compound	space group	method	result
orthorhombic CoMnGe	Pnma	DFT-r2SCAN	E_form -0.22 eV per atom
MgTeO3	P-31c	r2SCAN+rVV10	shear modulus μ 29 GPa; Young's modulus E 69 GPa